DFT results

Within PBEsol, Ca2CoPt3 (C2/m) is found to have a cell volume (12 atoms) of 208.3 Å³.
Rb<sub>2</sub>HfClBr<sub>5</sub> (#107) was studied in PBEsol, where its cell volume (Z = 2) equals 585.7 Å³ and its volume per atom equals 32.54 Å³.
TiLi<sub>2</sub>Al (#225) was studied in LDA, where its cell volume (Z = 4) equals 223.7 Å³ and its volume per atom equals 13.98 Å³.
TiAg8 (I4/mmm) was studied in r2SCAN, where its cell volume equals 312.2 Å³ and its number of formula units Z equals 2.
Ag<sub>2</sub>CdGeTeS<sub>3</sub> (#8) was studied in r2SCAN+rVV10, where its cell volume equals 390.7 Å³ and its number of atoms in the cell equals 16.
Within PBEsol+D3(BJ)-ATM, Zr<sub>4</sub>Se<sub>3</sub>S<sub>5</sub> (#8) is found to have a cell volume of 518.7 Å³ and a number of formula units Z of 2.
Within rev-vdW-DF2, MnVN<sub>2</sub>Br<sub>2</sub> (#187) is found to have a cell volume (Z = 1) of 103.2 Å³ and a volume per atom of 17.21 Å³.
La<sub>2</sub>Rh<sub>6</sub>P (#225) was studied in r2SCAN, where its cell volume (36 atoms) equals 620.6 Å³.
BaFeO<sub>3</sub> (#58) was studied in r2SCAN+U, where its cell volume (20 atoms) equals 269.8 Å³ and its volume per atom equals 13.49 Å³.
Cd<sub>6</sub>S<sub>5</sub>Se (#156) was studied in PET-MAD-S 1.6 (machine-learned potential), where its cell volume equals 310.7 Å³, its number of formula units Z equals 1 and its volume per atom equals 25.89 Å³.
Ta<sub>3</sub>Re<sub>2</sub>Ir (#164) was studied in PBE, where its cell volume (6 atoms) equals 98.40 Å³.
B<sub>2</sub>NP (#160) was studied in PBEsol, where its cell volume (hexagonal axes) equals 104.5 Å³, its number of formula units Z equals 3 and its volume per atom equals 8.709 Å³.
Within r2SCAN, RuIrAu<sub>2</sub> (#119) is found to have a cell volume (8 atoms) of 124.0 Å³.
SrPt<sub>3</sub>Ga<sub>2</sub> (#191) was studied in r2SCAN, where its cell volume (6 atoms) equals 110.2 Å³ and its volume per atom equals 18.36 Å³.
Within rigid-ion Morse (force field), TiGe<sub>2</sub>O<sub>6</sub> (#15) is found to have a cell volume of 465.8 Å³ and a number of formula units Z of 4.
Within HSE06, ZrNbO<sub>3</sub>N (#29) is found to have a cell volume (Z = 4) of 257.5 Å³.